DFT results

Crystal	Symmetry	Functional	Result
omega-phase titanium	-	HSEsol	cell volume V 49.38 Å³; number of atoms in the cell 3
LaPb3	Pm-3m	DFT (PBEsol)	cell volume V 116.3 Å³; number of atoms in the cell 4
BaAlAs2	Immm	r2SCAN+rVV10	cell volume V (16 atoms) 425.9 Å³; volume per atom 26.62 Å³
NbV2B4	Immm	DFT (r2SCAN)	cell volume V 127.8 Å³; number of atoms in the cell 14